First-principles data

formula	symmetry	case	theory	remark	result
GaAlSb$_2$	C222, No. 21	neutral interstitial hydrogen (H$_{\mathrm{i}}$), 24-atom supercell, elemental reference states	r²SCAN+D3(BJ)	-	E$_{form}$ 1.6 eV
SrTaSbO6	P-31c	holes	r²SCAN + SOC	The holes are so heavy that they may hop rather than move in bands, which the calculation assumes	S at carrier concentration 1e+18 cm⁻³ and T = 600 K 847 μV/K; S at carrier concentration 1e+19 cm⁻³ and T = 600 K 648 μV/K; S at carrier concentration 1e+20 cm⁻³ and T = 600 K 450 μV/K; S at carrier concentration 1e+21 cm⁻³ and T = 600 K 253 μV/K
Ba$_3$Au$_4$Al$_4$	Cmcm, No. 63	-	DFT-r2SCAN	-	volume 25 Å3/atom
Fr$_2$Li$_3$Br$_5$	C2/m, No. 12	-	r²SCAN+D3(BJ)-ATM	-	hole effective mass m$_h$* harmonically averaged over directions 1.248 m₀